Compound, Symmetry, Method, Result
Mg3Zn2In, "Cmmm, orthorhombic", r2SCAN, "ħω_p (intraband, unscreened) 8.91 eV; smallest principal Drude plasma energy ħω_p 8.75 eV; energy of the lowest plasmon mode 11.67 eV; LSPR quality factor −ε′/ε″ (λ = 633 nm) 1.5; solar absorptance αs (opaque) 14 %; luminous transmittance of a 10 nm thick film 19 %"
Cu4Au3Ga2, "C2/m, monoclinic", r2SCAN, "ħω_p (intraband, unscreened) 6.84 eV; smallest principal Drude plasma energy ħω_p 6.31 eV; energy of the lowest plasmon mode 11.80 eV; LSPR quality factor −ε′/ε″ (λ = 633 nm) 1.1; solar absorptance αs (opaque) 25 %; luminous transmittance of a 10 nm thick film 31 %"
BaPd2As2, "P4/nmm, tetragonal", r2SCAN, "ħω_p (intraband, unscreened) 4.12 eV; smallest principal Drude plasma energy ħω_p 1.37 eV; energy of the lowest plasmon mode 12.62 eV; LSPR quality factor −ε′/ε″ (λ = 633 nm) 0.69; solar absorptance αs (opaque) 42 %; luminous transmittance of a 10 nm thick film 56 %"
ZrCuSn, "P63/mmc, hexagonal", r2SCAN, "ħω_p (intraband, unscreened) 3.29 eV; smallest principal Drude plasma energy ħω_p 2.22 eV; energy of the lowest plasmon mode 15.32 eV; solar absorptance αs (opaque) 49 %; luminous transmittance of a 10 nm thick film 27 %; spectral width of the hyperbolic regime 0.00 eV"
Ba2Zn3In4Ga, P-4m2, r2SCAN, "ħω_p (intraband, unscreened) 4.72 eV; smallest principal Drude plasma energy ħω_p 3.43 eV; energy of the lowest plasmon mode 10.62 eV; LSPR quality factor −ε′/ε″ (λ = 633 nm) 0.23; solar absorptance αs (opaque) 38 %; luminous transmittance of a 10 nm thick film 25 %"
Sc3Ag4Si4, "Immm, orthorhombic", r2SCAN, "ħω_p (intraband, unscreened) 2.87 eV; smallest principal Drude plasma energy ħω_p 1.97 eV; energy of the lowest plasmon mode 14.46 eV; solar absorptance αs (opaque) 49 %; luminous transmittance of a 10 nm thick film 21 %; spectral width of the hyperbolic regime 0.00 eV"
IrGa2, "Cmcm, orthorhombic", r2SCAN, "ħω_p (intraband, unscreened) 4.49 eV; smallest principal Drude plasma energy ħω_p 2.54 eV; energy of the lowest plasmon mode 18.01 eV; solar absorptance αs (opaque) 51 %; luminous transmittance of a 10 nm thick film 31 %; spectral width of the hyperbolic regime 0.37 eV"
CuAg8, "I4/mmm, tetragonal", r2SCAN, "ħω_p (intraband, unscreened) 8.88 eV; smallest principal Drude plasma energy ħω_p 8.63 eV; LSPR quality factor −ε′/ε″ (λ = 633 nm) 11; solar absorptance αs (opaque) 9 %; luminous transmittance of a 10 nm thick film 59 %; spectral width of the hyperbolic regime 0.00 eV"